Computed values

r²SCAN+U gives orthorhombic Ga2BaO4 (space group #46) a unit cell volume of 430.9 Å³ and a number of formula units Z of 4. HSE06+D3 gives monoclinic C7H8S (space group #4) a unit cell volume of 338.8 Å³, a number of atoms in the cell of 32 and a volume per atom of 10.59 Å³.